First-principles data

## NiZnGe [#216]
DFT (r2SCAN) results
width of the hyperbolic energy window: 0.00 eV
C*: 8
L*: 74
CIELAB a*: 7
CIE b*: 2
smallest principal plasma frequency ħω_p: 8.15 eV

## Th2Pd [#140]
DFT (r2SCAN) results
width of the hyperbolic energy window: 0.00 eV
C*: 2
L*: 88
CIELAB a*: -1
CIE b*: 2
smallest principal plasma frequency ħω_p: 3.81 eV

## RuZnSn4 [#140]
DFT (r2SCAN) results
width of the hyperbolic energy window: 0.00 eV
C*: 2
L*: 82
CIELAB a*: -2
CIE b*: 1
smallest principal plasma frequency ħω_p: 1.84 eV

## LiCo2P2 [#139]
DFT (r2SCAN) results
width of the hyperbolic energy window: 0.00 eV
C*: 23
L*: 77
CIELAB a*: 3
CIE b*: 23
smallest principal plasma frequency ħω_p: 3.79 eV